{"formula": "AlSr6Zn", "sg": "No. 139", "xc": "DFT (r2SCAN)", "cohesive energy [eV/atom]": 2.06, "density [g/cm³]": 3.01}
{"formula": "AuF5Pd", "sg": "No. 15", "xc": "DFT (r2SCAN)", "cohesive energy [eV/atom]": 2.90, "density [g/cm³]": 6.02, "formation energy with spin-orbit coupling [eV/atom]": -1.206}
{"formula": "NpO8PoV2", "sg": "No. 44", "xc": "DFT (r2SCAN)", "cohesive energy [eV/atom]": 5.67, "density [g/cm³]": 6.64, "formation energy with spin-orbit coupling [eV/atom]": -2.397}
{"formula": "potassium electro-sodalite (Al3K4O12Si3)", "xc": "DFT (r2SCAN)", "cohesive energy [eV/atom]": 5.71, "density [g/cm³]": 2.14}
{"formula": "Cs4Te8UY3", "sg": "No. 166", "xc": "r2SCAN+rVV10", "cohesive energy [eV/atom]": 4.20, "density [g/cm³]": 5.40, "formation energy with spin-orbit coupling [eV/atom]": -1.552}
{"formula": "AlBa2Sr", "sg": "No. 123", "xc": "DFT (r2SCAN)", "cohesive energy [eV/atom]": 2.43, "density [g/cm³]": 3.34}
{"formula": "La2Y3", "sg": "No. 166", "xc": "DFT (r2SCAN)", "cohesive energy [eV/atom]": 4.02, "density [g/cm³]": 5.15}
{"formula": "As3Ba7", "sg": "No. 186", "xc": "r2SCAN+rVV10", "cohesive energy [eV/atom]": 3.49, "density [g/cm³]": 4.66}